Q: What does r²SCAN+U give for Sr$_{4}$MnO$_{5}$ in R-3m, no. 166?
A: The density is 5.11 g/cm³.

Q: What does r2SCAN meta-GGA give for Hg$_{2}$Nb$_{2}$O$_{7}$ in Fd-3m, no. 227?
A: The density is 8.06 g/cm³, the energy above competing phases is -11 meV/atom and the cohesive energy is 5.06 eV/atom.